Q: What does r2SCAN+D3 give for strontium diiodide (SrI$_2$) in No. 61?
A: The scattering efficiency of the strongest Raman line above 50 cm⁻¹ is 16.6 10⁻⁹ per cm and steradian, the scattering efficiency of all the Raman lines above 50 cm⁻¹, longitudinal ones aside is 95.5 10⁻⁹ per cm and steradian, the share of the strongest Raman line in the spectrum's area is 17 % and the highest vibration at Γ, without the longitudinal shift is 145 cm⁻¹.